r²SCAN run on Ca2C3 (Fdd2) (remark: elastically unstable) finished: elastic constant (C44) = -18.6 GPa, elastic constant (C55) = -14.0 GPa, elastic constant (C66) = 21.7 GPa